r2SCAN meta-GGA gives Nb2RuIrO8 (Imm2) a unit-cell volume (Z = 2) of 271.4 Å³.
PET-OMat-S (machine-learned potential) predicts that Ga3InSbAs3 (Pmm2, #25) has a unit-cell volume (8 atoms) of 214.2 Å³.